DFT results

Crystal & Space group & Theory & Result \\
\hline
MgAg2GeSe4 & I-42m & PBEsol0 & theoretical energy band gap 1.69 eV \\
YScRh & Pnma & r2SCAN & wavelength of the reflectance dip 520 nm; dip reflectance 45 % \\